First-principles data

* ZnAlSbTe (R3m), wavelength: 234: HSE HSE06 refractive index at 234 nm 2.43, HSE06 birefringence at 234 nm 0.055